Simulation summary

Pm-3m HfRu(110) deposited on P6_3/mmc Hf(0001) was studied in r2SCAN+rVV10, where its work of separation equals 4.19 J m⁻², its shortest film–substrate distance equals 2.63 angstrom and its work function difference (film minus the substrate) equals -0.133 eV. Within r²SCAN, Pd2B in Pnnm, orthorhombic is found to have an absorption cross section per particle volume (C_abs/V) for a small sphere immersed in water, 400 to 700 nm of 17 μm²/μm³ and an absorption cross section per particle volume (C_abs/V) for a small sphere immersed in water, 700 to 1350 nm of 8.2 μm²/μm³.